Calculated properties

HSE06 predicts that InAgGeS₄ (I4̄) has a calculated band gap of 2.76 eV.
a dielectric-dependent hybrid with spin–orbit coupling gives the β-Ga1.5Al0.5O3–β-Ga0.75Al1.25O3 heterointerface, pseudomorphic on β-Ga0.75Al1.25O3(001) a conduction band offset of β-Ga0.75Al1.25O3 with respect to β-Ga1.5Al0.5O3 of 0.817 eV, a calculated band gap Eg of β-Ga1.5Al0.5O3 of 5.703 eV and a calculated band gap Eg of β-Ga0.75Al1.25O3 of 6.701 eV.